Simulation summary

pyrite-type osmium ditelluride
functional: PBEsol
density: 11.32 g/cm³
mean distance to the nearest neighbour: 2.645 Å
lattice constant a: 6.394 Å
mean distance from the Os site to its 6 nearest neighbours: 2.645 Å
observed: a = 6.37 Å (C2 (pyrite type))

Ba$_2$FeWO$_6$ double perovskite (No. 225)
functional: r2SCAN
density: 7.63 g/cm³
energy above competing phases: -2 meV/atom
cohesive energy: 6.04 eV/atom
states at Fermi level: 0.21 per eV per atom